1. C₁₂H₁₆Fe₂N₄O₂S₂ (Cc), 57Fe nuclear gamma resonance (NGR) spectrum: r2SCAN+rVV10 mean isomer shift against α-iron -0.16 mm/s